Calculated properties

TlP15 in P-1 was studied in r²SCAN+rVV10, where its electrons per atom (filled shells, Tl 6s) equals 1.9, its band centre from the valence band top (filled shells, Tl 6s) equals -4.41 eV, its electrons per atom (filled shells, Tl 6p) equals 1.1, its band centre from the valence band top (filled shells, Tl 6p) equals -3.74 eV, its electrons per atom (filled shells, P 3p) equals 3.3 and its band centre from the valence band top (filled shells, P 3p) equals -3.96 eV.